Calculations on Nb3Mo (space group P4/mmm) with SOGGA yield a volume of the unit cell of 66.81 Å³ and a number of atoms in the cell of 4.